{"formula": "La4N2SeS2", "sg": "C2/m, no. 12", "xc": "r²SCAN+rVV10", "per-atom electron population of the occupied La(5d) states": 1.6, "occupied La 5d band centre relative to the VBM [eV]": -2.30, "per-atom electron population of the occupied La(4f) states": 0.2, "occupied La 4f band centre relative to the VBM [eV]": -1.14, "per-atom electron population of the occupied N(2p) states": 3.8, "occupied N 2p band centre relative to the VBM [eV]": -1.12}
{"formula": "Pd6In2Sb", "sg": "P-62m, no. 189", "xc": "r²SCAN", "per-atom electron population of the occupied Pd(4d) states": 9.4, "band center ε_4d − E_F of occupied Pd states [eV]": -2.72, "per-atom electron population of the occupied In(5s) states": 1.1, "band center ε_5s − E_F of occupied In states [eV]": -6.06, "per-atom electron population of the occupied In(5p) states": 2.0, "band center ε_5p − E_F of occupied In states [eV]": -3.27}
{"formula": "EuRhTeO6", "sg": "P-31c", "xc": "r²SCAN", "per-atom electron population of the occupied Te(5s) states": 0.8, "band center ε_5s − E_F of occupied Te states [eV]": -10.41, "per-atom electron population of the occupied Te(5p) states": 1.2, "band center ε_5p − E_F of occupied Te states [eV]": -6.67, "per-atom electron population of the occupied O(2p) states": 4.9, "band center ε_2p − E_F of occupied O states [eV]": -3.88}
{"formula": "cobaltous carbonate (CoCO3)", "sg": "Cmcm, no. 63", "xc": "r²SCAN+U", "per-atom electron population of the occupied Co(3d) states": 7.2, "occupied Co 3d band centre relative to the VBM [eV]": -2.49, "per-atom electron population of the occupied C(2p) states": 1.4, "occupied C 2p band centre relative to the VBM [eV]": -6.86, "per-atom electron population of the occupied O(2p) states": 4.8, "occupied O 2p band centre relative to the VBM [eV]": -4.03}
{"formula": "Ti3Sb2", "sg": "Pnma, no. 62", "xc": "r²SCAN", "per-atom electron population of the occupied Ti(3d) states": 3.0, "band center ε_3d − E_F of occupied Ti states [eV]": -1.65, "per-atom electron population of the occupied Sb(5s) states": 1.6, "band center ε_5s − E_F of occupied Sb states [eV]": -10.18, "per-atom electron population of the occupied Sb(5p) states": 3.8, "band center ε_5p − E_F of occupied Sb states [eV]": -3.53}
{"formula": "beta-neptunium(III) bromide", "xc": "r²SCAN+rVV10", "per-atom electron population of the occupied Np(6d) states": 1.8, "per-atom electron population of the occupied Np(5f) states": 4.2, "occupied Np 5f band centre relative to the VBM [eV]": -0.34, "per-atom electron population of the occupied Br(4p) states": 5.3, "occupied Br 4p band centre relative to the VBM [eV]": -3.11}
{"formula": "C6H15N3OP2", "sg": "P-3", "xc": "r²SCAN+rVV10", "per-atom electron population of the occupied C(2p) states": 3.2, "occupied C 2p band centre relative to the VBM [eV]": -5.73, "per-atom electron population of the occupied H(1s) states": 0.7, "occupied H 1s band centre relative to the VBM [eV]": -5.73, "per-atom electron population of the occupied P(3p) states": 2.0, "occupied P 3p band centre relative to the VBM [eV]": -4.51}
{"formula": "Ba3CaB24", "sg": "P4/mmm", "xc": "r²SCAN", "per-atom electron population of the occupied Ba(5p) states": 5.9, "band center ε_5p − E_F of occupied Ba states [eV]": -12.32, "per-atom electron population of the occupied B(2p) states": 2.5, "band center ε_2p − E_F of occupied B states [eV]": -4.17}
{"formula": "Y2NiPtBi2", "sg": "Pm, no. 6", "xc": "r²SCAN", "per-atom electron population of the occupied Y(4d) states": 2.1, "band center ε_4d − E_F of occupied Y states [eV]": -2.83, "per-atom electron population of the occupied Ni(3d) states": 9.0, "band center ε_3d − E_F of occupied Ni states [eV]": -1.95, "per-atom electron population of the occupied Pt(5d) states": 9.0, "band center ε_5d − E_F of occupied Pt states [eV]": -3.80}
{"formula": "Hf3Te2", "sg": "I4/mmm, no. 139", "xc": "r²SCAN+rVV10", "per-atom electron population of the occupied Hf(5d) states": 3.1, "band center ε_5d − E_F of occupied Hf states [eV]": -1.93, "per-atom electron population of the occupied Te(5s) states": 1.7, "band center ε_5s − E_F of occupied Te states [eV]": -12.17, "per-atom electron population of the occupied Te(5p) states": 4.3, "band center ε_5p − E_F of occupied Te states [eV]": -3.78}
{"formula": "Ca2Zn3GaGe4", "sg": "P-4m2, no. 115", "xc": "r²SCAN", "per-atom electron population of the occupied Ge(4s) states": 1.6, "band center ε_4s − E_F of occupied Ge states [eV]": -8.83, "per-atom electron population of the occupied Ge(4p) states": 3.6, "band center ε_4p − E_F of occupied Ge states [eV]": -3.34}
{"formula": "PtBi3Te", "sg": "P2_1/m, no. 11", "xc": "r²SCAN+rVV10", "per-atom electron population of the occupied Pt(5d) states": 9.0, "band center ε_5d − E_F of occupied Pt states [eV]": -3.55, "per-atom electron population of the occupied Bi(6s) states": 1.9, "band center ε_6s − E_F of occupied Bi states [eV]": -10.98, "per-atom electron population of the occupied Bi(6p) states": 2.9, "band center ε_6p − E_F of occupied Bi states [eV]": -3.26}